compound	symmetry	functional	thin-film extinction coefficient (k) at λ = 248 nm	film refractive index at 248 nm
Cs4Zn5BeTe8	I222	r2SCAN with the gap of HSE06, with independent particles	1.66	2.80
Sc4V2O9	P-3c1	r2SCAN+U with the gap of HSE06, with independent particles	0.17	2.39
SrPbMgMoO6	I-4	r2SCAN with the gap of HSE06, with independent particles	1.73	1.95